Calculated properties

At the rigid-ion Morse (force field) level, BaTiO3 (P63/mmc) shows a unit-cell volume (Z = 2) of 154.9 Å³ and a volume per atom of 15.49 Å³.
At the DFT-r2SCAN level, Ca4Tl3Sn (P4/mmm) shows a unit cell volume of 229.2 Å³ and a number of atoms in the cell of 8.
According to HISS, TiSi2S6 (P-31m) has a cell volume of 151.6 Å³ and a number of atoms in the cell of 9.
According to DFT-PBEsol, CO2 (P6422) has a unit cell volume of 72.85 Å³ and a number of formula units Z of 3.
According to DFT-r2SCAN, Rb2Hf9N12 (P31m) has a unit-cell volume of 332.3 Å³ and a number of atoms in the cell of 23.
According to DFT-HSE06, Ga7PBi6 (I-4m2) has a cell volume (28 atoms) of 843.8 Å³ and a volume per atom of 30.14 Å³.
According to PBE+D3(BJ), SnSSe (R3m) has a unit cell volume (hexagonal axes, Z = 3) of 206.4 Å³.
According to DFT-HSE06, U4CPS2 (R-3m) has a unit cell volume (hexagonal axes) of 493.2 Å³ and a number of atoms in the cell of 24.
According to r²SCAN+rVV10, MgSc2Te4 (C2/m) has a unit cell volume (14 atoms) of 406.6 Å³ and a volume per atom of 29.04 Å³.
At the DFT-r2SCAN level, LaPdAs (P-6m2) shows a conventional cell volume (3 atoms) of 67.59 Å³ and a volume per atom of 22.53 Å³.
At the rev-vdW-DF2 level, ReMoTe4 (P-6m2) shows a unit cell volume of 153.3 Å³ and a number of formula units Z of 1.
According to DFT-r2SCAN, Mg2CdSe3 (P-3m1) has a cell volume (Z = 1) of 127.7 Å³.
At the r²SCAN+rVV10 level, RaCaBr4 (P2/c) shows a unit cell volume of 434.9 Å³, a number of atoms in the cell of 12 and a volume per atom of 36.24 Å³.
At the DFT-HSE06 level, Y3PSbAs (C2/m) shows a unit-cell volume (Z = 4) of 613.6 Å³.
At the r²SCAN+rVV10 level, Ag2Bi2NpS6 (C2/m) shows a conventional cell volume of 516.3 Å³ and a number of atoms in the cell of 22.
According to SevenNet-0 (machine-learned potential), PbO (Fm-3m) has a conventional cell volume of 146.8 Å³, a number of formula units Z of 4 and a volume per atom of 18.35 Å³.
At the r²SCAN+rVV10 level, V3O2F4 (Pbcn) shows a cell volume V of 399.2 Å³ and a number of formula units Z of 4.
At the DFT (LDA) level, HfZr2TiO8 (C222) shows a conventional cell volume of 314.8 Å³, a number of formula units Z of 2 and a volume per atom of 13.12 Å³.
At the DFT-r2SCAN level, TcRuSi2 (Fm-3m) shows a volume of the conventional unit cell (16 atoms) of 200.6 Å³.
According to DFT-r2SCAN, Y2Mn2GaGe3 (I-4m2) has a conventional cell volume of 609.0 Å³ and a number of atoms in the cell of 32.
According to DFT-r2SCAN, LaGaO3 (P21/m) has a volume of the conventional unit cell of 272.4 Å³ and a number of atoms in the cell of 20.
According to r²SCAN+D3, demicheleite-(Cl) (BiSCl) (Pnma) has a volume of the conventional unit cell (Z = 4) of 309.7 Å³.
At the DFT-r2SCAN level, Ho2Cu2Sn (Cmmm) shows a cell volume (10 atoms) of 207.5 Å³.
According to DFT (LDA), H3OI (R3m) (remark: doubtful: it relaxed to a cell whose proportions differ from the given one's by over 8%) has a volume of the unit cell (hexagonal axes, Z = 3) of 221.2 Å³.
According to DFT-r2SCAN, MnTa3O6 (P6322) has a unit cell volume (Z = 2) of 243.8 Å³ and a volume per atom of 12.19 Å³.
According to r²SCAN+D4, In4TeSe2S (Pm) has a unit cell volume of 246.3 Å³ and a number of atoms in the cell of 8.
According to DFT-HSE06, Hf3NbC2N2 (P-6m2) has a volume of the conventional unit cell (Z = 1) of 93.90 Å³.
At the DFT-PBEsol level, Sr5MgN2Sb2 (I4/mmm) shows a volume of the conventional unit cell of 504.5 Å³ and a number of formula units Z of 2.
At the r²SCAN+rVV10 level, LaOsGe3 (I4mm) shows a unit cell volume (10 atoms) of 199.5 Å³.
At the DFT-r2SCAN level, KBa2O6At (R-3) shows a unit cell volume (hexagonal axes) of 521.0 Å³ and a number of formula units Z of 3.
According to DFT-r2SCAN, Ti2TaC2 (C2/c) has a unit cell volume (20 atoms) of 249.2 Å³.
According to DFT-PBEsol, TaCoPtAl5 (Pmm2) has a cell volume of 114.7 Å³, a number of atoms in the cell of 8 and a volume per atom of 14.34 Å³.